Ti (P6/mmm) / r²SCAN / sum of the elastic compliance constants s$_{11}$ and s$_{12}$ at 0 K: 7.44 1/TPa / elastic compliance S$_{13}$ at 0 K: -2.29 1/TPa / elastic compliance S$_{33}$ at 0 K: 5.54 1/TPa
FeMoO4 (Cmcm, No. 63) / GGA-PBEsol / density of electronic states g(E) within roughly 0.4 eV on either side of the Fermi level: 0.447 states/eV per atom / electron spin polarization in an energy window around E$_F$: -99.90 % / largest on-site spin moment: 3.310 μB
SrAl$_2$S$_4$ (#97) / r²SCAN / volume: 23.6 Å³/atom
Dy$_2$BiO$_2$ (#139) / r²SCAN / Drude plasma frequency: 4.82 eV / rms band velocity at the Fermi level: 12.4 ×10⁵ m/s / electrical resistivity times electron MFP: 26.2 ×10⁻¹⁶ Ω m² / min. plasma freq.: 0.28 eV / maximum plasma frequency: 5.90 eV / ρ × λ (best axis): 17.5 ×10⁻¹⁶ Ω m²
Sb$_2$Te$_5$ (#12), free-standing 2D crystal, 1-layer / r2SCAN+D3(BJ) / cleaving energy: 0.23 J m-2
Tl$_4$Mn$_3$Cl$_{10}$ (#139) / r2SCAN+U+rVV10 / volume: 26.0 Å³/atom
Zr$_6$PtZn (#139) / r²SCAN / DOS(E$_F$): 0.71 per eV per atom
L12 PtPd$_3$ (#221), under biaxial strain of -3% in the (001) plane / LDA / lowest zone-center optical phonon frequency (negative if imaginary): 135.6 1/cm